{"compound": "Y2In2AlN5", "space_group": "R-3m", "system": "+4.5% shear strain between [0001] and [11-20]", "method": "r2SCAN", "static dielectric constant": 40.4}
{"compound": "barium palladium arsenide (Ba3Pd2As2)", "space_group": "Immm", "method": "r2SCAN+rVV10", "shear modulus [GPa]": 19.4, "Young's modulus [GPa]": 51.2, "Poisson ratio": 0.32, "density [g/cm³]": 6.35, "hydrostatic bulk modulus [GPa]": 46.5, "universal anisotropy index": 0.51}